First-principles data

Compound	Space group	Method	Result
iron molybdenum oxide FeMoO₄	Cmcm, No. 63	PET-OMat-S (machine-learned potential)	cell volume 344.7 Å³; number of atoms in the cell 24
Nb₂Se₈I	I422, No. 97	PET-MAD-S 1.6 (machine-learned potential)	cell volume (44 atoms) 1229 Å³
SrZnOSe	P63mc	DFT-r2SCAN	cell volume (8 atoms) 165.4 Å³
calcium zinc tin oxide Ca₂₃ZnSn₄O₃₂	Cmmm, No. 65	r2SCANh	cell volume 1700 Å³; number of formula units Z 2; volume per atom 14.17 Å³
Cd₄SeSPo₂	Fmm2, No. 42	DFT-PBEsol	cell volume 1009 Å³; number of formula units Z 4
Pd2AgSb	P4/mmm	DFT-PBEsol	cell volume 66.95 Å³; number of formula units Z 1
indium gallium sulfide InGaS₃	R3c, No. 161	DFT-r2SCAN	cell volume (hexagonal axes) 606.1 Å³; number of formula units Z 6
CaSiO₃	P2₁2₁2₁, No. 19	DFT-r2SCAN	cell volume 258.0 Å³; number of atoms in the cell 20
intermetallic CaZn₂Ag₂	I4/mmm, No. 139	DFT-PBEsol	cell volume 194.3 Å³; number of atoms in the cell 10
MgPb₂SSe₂	Imm2, No. 44	DFT-r2SCAN	cell volume (Z = 2) 307.3 Å³; volume per atom 25.61 Å³
lithium yttrium iodide LiYI₄	P2/m, No. 10	PET-MAD-S 1.6+D3(BJ) (machine-learned potential)	cell volume (6 atoms) 217.8 Å³
manganese iron silicide MnFe₂Si	Fm-3m, No. 225	WC	cell volume (Z = 4) 170.8 Å³
Sr₂NH	R-3m, No. 166	DFT-HSE06	cell volume (hexagonal axes) 237.4 Å³; number of atoms in the cell 12
Ga₅P₄As	Imm2, No. 44	GFN1-xTB (tight binding)	cell volume 455.2 Å³; number of formula units Z 2
HoSb₂O₄I	P4/mmm, No. 123	DFT-r2SCAN	cell volume 138.1 Å³; number of formula units Z 1; volume per atom 17.26 Å³
intermetallic MgCuZn	Imma, No. 74	DFT-r2SCAN	cell volume (12 atoms) 178.0 Å³